DFT results

compound  space group  method  result
Ca2Al2O5  Fmmm  r2SCAN  hole mass (along b) 0.90 m_e; hole mass (along a) 0.90 m_e
C28H34N4O2  No. 2  r2SCAN+rVV10  hole mass (at 5° from [01−1]) 2.7 m_e; hole mass (at 28° from the normal to the bc plane) 6.7 m_e; hole mass (at 10° from [1−1−1]) 15 m_e